Computed values

* BeAl2O4 (Fd-3m): HSE06 calculated band gap 8.70 eV; vs experiment: BeAl2O4 (Pnma): band gap 9.0 eV (approximate value)
* Al2AsP (P3m1), (11-20) surface, 3.9 Å film: LDA calculated band gap 2.03 eV